Calculated properties

At the r²SCAN+D3(BJ) level, LiHgBr3 in C2/m shows a volume of the unit cell (20 atoms) of 578.0 Å³ and a volume per atom of 28.90 Å³. At the r²SCAN level, As2 K1 Pd3 in R-3m shows a volume of the unit cell (hexagonal axes, 18 atoms) of 405.0 Å³. At the r²SCAN level, Os1 Te1 Zr1 in F-43m shows a volume of the unit cell of 253.2 Å³, a number of atoms in the cell of 12 and a volume per atom of 21.10 Å³. According to r²SCAN, Ga1 Nb1 Ni2 in P4/mmm has a volume of the unit cell of 51.80 Å³ and a number of formula units Z of 1. According to HSE, Rh1 W1 in Pmma has a volume of the unit cell (4 atoms) of 57.77 Å³. According to r²SCAN, Ca2 La2 N6 Ni1 Ti2 in I4/mmm has a volume of the unit cell (Z = 2) of 385.6 Å³. According to PET-OMAD-S (machine-learned potential), Ag2 S1 Se2 Sn1 in Cmc2_1 has a volume of the unit cell of 615.9 Å³ and a number of atoms in the cell of 24. At the LDA level, Al1 Co2 Zr1 in Fm-3m (remark: doubtful) shows a volume of the unit cell of 208.6 Å³, a number of formula units Z of 4 and a volume per atom of 13.04 Å³. According to vdW-DF-cx, Ti3ReNi2 in P4/mmm has a volume of the unit cell of 82.71 Å³, a number of atoms in the cell of 6 and a volume per atom of 13.78 Å³. At the r²SCAN level, H2 K2 S1 Se1 in P-1 shows a volume of the unit cell of 293.4 Å³ and a number of formula units Z of 2. At the vdW-DF3-opt2 level, Cu2AgZn in P4/mmm shows a volume of the unit cell of 53.69 Å³, a number of atoms in the cell of 4 and a volume per atom of 13.42 Å³. At the r²SCAN+rVV10 level, As2 Cu2 Th1 in P-3m1 shows a volume of the unit cell of 97.80 Å³, a number of formula units Z of 1 and a volume per atom of 19.56 Å³. According to PBE+D3(BJ), Ga1 I2 Nb1 P2 in P2/m has a volume of the unit cell of 143.9 Å³ and a number of atoms in the cell of 6. According to r²SCAN+rVV10, Pb1 S7 Ta2 in C2/m has a volume of the unit cell (40 atoms) of 797.6 Å³. According to GGA-PBE, C1 Mo1 N1 Nb1 in P3m1 has a volume of the unit cell of 43.04 Å³, a number of formula units Z of 1 and a volume per atom of 10.76 Å³. According to r²SCAN, beta-Ag8SnSe6 has a volume of the unit cell of 697.0 Å³, a number of formula units Z of 2 and a volume per atom of 23.23 Å³.